Computed values

r²SCAN gives Ba2 Ge2 In1 (space group C2/m) an atomic volume of 32.3 Å³/atom.
HSE predicts that an interstitial H atom in amorphous Hf18.18La18.18O63.64 (remark: this method missed its lab check; a learned potential made the glass) has a σ of the vertical level E − EV over sites, q = -1 → 0 of 0.17 eV.
PET-MAD-S 1.6 (machine-learned potential) predicts that Ge5S3Se2 (space group R-3m) has an atomic volume of 20.9 Å³/atom.
r2SCAN+SOC gives Bi1 Ga2 Ge1 (space group I-42d) a density of states within about 0.2 eV of the Fermi energy of 0.452 states/eV per atom.